Fm-3m SrF2 (111) deposited on P3_121 BiPO4 (0001)
functional: r2SCAN+rVV10 with HSE06 band edges
valence offset (film less substrate): -1.94 eV
conduction offset (film less substrate): 2.05 eV

Tm2Pd2In (P4/mbm, no. 127), pair of In_Pd and Pd_In antisite defects, charge: 0
functional: DFT-r2SCAN
energy to exchange two nearby atoms: 1.57 eV

FeRu2O6 (P4_2/mnm, no. 136)
functional: r2SCAN+U
log moment slope with log volume: 0.83
hydrostatic bulk modulus: 230 GPa

KMnCmWO6 (P2_1, no. 4)
functional: r2SCAN+U
energy above hull: 0.0 meV/atom
density: 8.01 g/cm³
net moment: 0.00 μB per formula unit

LaPd2Ag3 (P6/mmm)
functional: DFT-r2SCAN
width of hyperbolic range: 0.00 eV
mean interband ε2 from 800 to 2500 nm: 47

Sr5V3O13 (P6_3/m, no. 176), (10-11) slab, terminated by half a layer of O, with half a layer of Sr, O, half a layer of O and SrVO beneath, from the bulk band edges
functional: DFT-r2SCAN
surface ionization energy: 6.2 eV

YNi4P2 (P4_2/mnm, no. 136)
functional: DFT-PBEsol
volume: 12 Å³ per atom

TbPd5Sb (P4/mmm)
functional: DFT-r2SCAN
shear modulus: 47 GPa
Young's modulus: 126 GPa

Pd5B2 (C2/c, no. 15)
functional: DFT-r2SCAN
vibrational free energy (50 K): 40 meV/atom
vibrational free energy (100 K): 37 meV/atom
vibrational free energy (200 K): 20 meV/atom
vibrational free energy (298 K): -6 meV/atom
vibrational free energy (600 K): -129 meV/atom
vibrational free energy (1000 K): -349 meV/atom

Sc2NiSi (Amm2, no. 38)
functional: DFT-r2SCAN
nearest neighbours (Ni–Si): 2.42 Å
nearest neighbours (Sc–Ni): 2.75 Å
nearest neighbours (Sc–Si): 2.75 Å

CsCl-type TiNi
functional: r2SCAN, from the Fermi surface
mean plasma frequency: 5.87 eV

Mg3Nb6O11 (P-3m1, no. 164)
functional: DFT-r2SCAN
bulk over shear modulus: 2.07
longitudinal sound speed: 7.57 km/s
transverse sound speed: 4.10 km/s
mean sound speed: 4.58 km/s
Debye temperature: 598 K
minimum lattice thermal conductivity: 1.7 W/(m K)

ordered PbSe0.8Te0.2 (C2/m, no. 12), +1.5% uniaxial strain along [001], other dimensions held
functional: DFT-HSE06
calculated band gap: 0.8 eV

PbZrO3 (P4mm, no. 99), electron carriers
functional: r2SCAN + SOC
Seebeck coefficient at 300 K (doping 1e+18 per cm³): -373 μV/K
Seebeck coefficient at 300 K (doping 1e+19 per cm³): -184 μV/K
Seebeck coefficient at 300 K (doping 1e+20 per cm³): -53 μV/K

La3WO6(BO3) (P63)
functional: Boltzmann equation in the hybrid HSE06
share of the lattice thermal conductivity that is tunnelling between modes at 300 K by the Boltzmann equation in HSE06: 24.59 %
ratio of the best direction's lattice thermal conductivity to the worst's at 300 K by the Boltzmann equation in HSE06: 1.17
lattice thermal conductivity in HSE06 at 300 K in the worst direction: 1.69 W/(m K)
mean width of the phonons, as a share of their frequency, at 300 K by the Boltzmann equation in HSE06: 3.12 %
mean lattice thermal conductivity at 300 K by the Boltzmann equation in HSE06: 1.78 W/(m K)

anatase TiO2, substitutional N impurity at the O site
functional: r2SCAN with HSE06 band edges
remark: further charges may be stable
zero phonon line (electron capture at charge 0): 1.97 eV
relaxation energy (electron capture at charge 0): 1.07 eV
mean phonon energy (electron capture at charge 0): 66 meV
lower bound on the Huang Rhys factor (electron capture at charge 0): 16.3
classical barrier to nonradiative capture (electron capture at charge 0): 0.19 eV
emission peak if radiative (electron capture at charge 0): 0.91 eV

Y8Zn2In (C2/m, no. 12)
functional: DFT-r2SCAN
mean Bader basin volume (Y): 24.0 Å³
mean Bader basin volume (Zn): 34.6 Å³
mean Bader basin volume (In): 46.1 Å³

P-3m1 PtS2 (0001) on a C2/c SrAl4O7 (100) substrate
functional: r2SCAN+rVV10
work of separation: 0.325 J/m²
shortest distance across: 2.95 Å
interface dipole: 0.324 eV

CaMnIrGe2 (I-4m2)
functional: DFT-r2SCAN
net moment: 0.0 μB per atom

LaRh2Ir (R-3m, no. 166)
functional: DFT-r2SCAN
electrons per atom (filled shells, Ir 5d): 7.9
band centre from the Fermi level (filled shells, Ir 5d): -2.63 eV

Pb6STe5 (P-3m1, no. 164)
functional: MACE-MPA-0 (machine-learned potential)
elastic constant C44: 30.47 GPa
Poisson's ratio (Hill average): 0.275
longitudinal speed of sound in a polycrystal: 2.929 km/s
transverse speed of sound in a polycrystal: 1.631 km/s
elastic Debye temperature: 166.9 K

Mg2LaNbO6 (C2/m, no. 12)
functional: GW (G0W0@r2SCAN)
calculated smallest direct gap: 4.700 eV

amorphous InGaZnO4, Fe on In's site, mean over sites
functional: DFT-r2SCAN
remark: the same calculation in HSE06 failed its lab check; a learned potential made the glass
transition level above valence band (+1/0): 0.51 eV
transition level above valence band (0/-1): 2.29 eV

CsLi2(OH)3 (P2_1/m, no. 11)
functional: DFT-r2SCAN
mean on site force constant (Cs): 47 N/m
mean on site force constant (Li): 81 N/m
mean on site force constant (O): 334 N/m
mean on site force constant (H): 282 N/m